Calculated properties

Na3PAs2I2 [Fmm2]; PET-OMAD-S (machine-learned potential); volume of the unit cell: 1029 Å³; number of formula units Z: 4; volume per atom: 32.15 Å³
Sc6TaNbO2 [Fm-3m]; SevenNet-0 (machine-learned potential); volume of the unit cell: 715.6 Å³; number of formula units Z: 4
tetragonal TiV2N [P4/nmm, No. 129]; GFN1-xTB (tight binding); volume of the unit cell: 86.23 Å³; number of formula units Z: 2
tetragonal Hf4CuAu3Ge8 [I-42m, No. 121]; r2SCAN meta-GGA; volume of the unit cell (32 atoms): 555.3 Å³; volume per atom: 17.35 Å³
orthorhombic LiScS2 [Cmmm, No. 65]; r2SCAN meta-GGA; volume of the unit cell (Z = 6): 424.8 Å³
monoclinic NaO4I [C2/c, No. 15]; GGA-PBEsol (remark: doubtful: it relaxed to a cell whose proportions differ from the given one's by over 8%); volume of the unit cell (24 atoms): 334.3 Å³; volume per atom: 13.93 Å³
orthorhombic NbVB2 [Cmcm, No. 63]; r2SCAN meta-GGA; volume of the unit cell (16 atoms): 163.5 Å³
rhombohedral TaO (tantalum(II) oxide) [R-3m, No. 166]; WC; volume of the unit cell (hexagonal axes, Z = 3): 65.37 Å³; volume per atom: 10.89 Å³
orthorhombic SrThO3 (strontium thorate) [Pnma, No. 62]; r2SCAN meta-GGA; volume of the unit cell (Z = 4): 339.6 Å³; volume per atom: 16.98 Å³
hexagonal PdIn [P6/mmm, No. 191]; SCAN+rVV10; volume of the unit cell (6 atoms): 119.8 Å³; volume per atom: 19.97 Å³
cubic ScPtCoIn [F-43m, No. 216]; HSE06 hybrid DFT; volume of the unit cell: 270.0 Å³; number of atoms in the cell: 16
Mn2Mo3Pt2Ni3 [P4/mmm]; GGA-PBEsol; volume of the unit cell (10 atoms): 132.0 Å³; volume per atom: 13.20 Å³
orthorhombic Cs3Pd6S8 [Amm2, No. 38]; r2SCAN meta-GGA; volume of the unit cell (34 atoms): 963.9 Å³
monoclinic La2Ru2Ir2As3P [C2, No. 5]; HSE06 hybrid DFT; volume of the unit cell (20 atoms): 374.8 Å³
rhombohedral Ba2Si3C [R32, No. 155]; GGA-PBE; volume of the unit cell (hexagonal axes, Z = 6): 939.5 Å³
tetragonal Be2GeSiAs4 [I-4, No. 82]; GGA-PBEsol; volume of the unit cell (16 atoms): 308.7 Å³
orthorhombic K3RbCl4 [Cmmm, No. 65]; GGA-PBEsol; volume of the unit cell: 505.5 Å³; number of formula units Z: 2
trigonal TiTaNbRu3 [P3m1, No. 156]; r2SCAN meta-GGA; volume of the unit cell: 91.90 Å³; number of formula units Z: 1
inverse perovskite Sc3AlN; GGA-PBEsol; volume of the unit cell (Z = 1): 83.77 Å³; volume per atom: 16.75 Å³
tetragonal CsCaP [P4/nmm, No. 129]; PET-OMat-S (machine-learned potential); volume of the unit cell (Z = 2): 212.7 Å³
MgAgZn [P-6m2]; AM05; volume of the unit cell: 51.24 Å³; number of formula units Z: 1
hexagonal Hf3Ti3CoSb2 [P-62m, No. 189]; HSE12s; volume of the unit cell: 169.4 Å³; number of formula units Z: 1; volume per atom: 18.82 Å³
cubic Cu3TaS4 (copper tantalum sulfide) [P-43m, No. 215]; TM; volume of the unit cell: 147.1 Å³; number of formula units Z: 1
orthorhombic KLaTc2O6 [Pmma, No. 51]; r2SCAN meta-GGA; volume of the unit cell: 248.4 Å³; number of atoms in the cell: 20; volume per atom: 12.42 Å³
Ca2SiS4 [P21/m]; r2SCAN meta-GGA; volume of the unit cell: 312.2 Å³; number of atoms in the cell: 14
tetragonal Ag9Zn [P4/m, No. 83]; SevenNet-0 (machine-learned potential); volume of the unit cell: 177.5 Å³; number of atoms in the cell: 10
La6SnSiC2 [Fm-3m]; GGA-PBEsol; volume of the unit cell: 1065 Å³; number of atoms in the cell: 40; volume per atom: 26.62 Å³
cubic Ti2MoNi [Fm-3m, No. 225]; GGA-PBEsol; volume of the unit cell: 224.6 Å³; number of formula units Z: 4
monoclinic HfTaSe4 [P2/m, No. 10]; PBE+D3(BJ); volume of the unit cell (6 atoms): 134.0 Å³
GeTiO2Se [Pmm2]; vdW-DF-cx; volume of the unit cell (Z = 1): 78.44 Å³; volume per atom: 15.69 Å³
La6NO5 [C2/m]; GGA-PBEsol; volume of the unit cell (24 atoms): 402.2 Å³
tetragonal Y2RhAl4Ge2 [I4/mmm, No. 139]; SevenNet-0 (machine-learned potential); volume of the unit cell: 349.1 Å³; number of formula units Z: 2; volume per atom: 19.39 Å³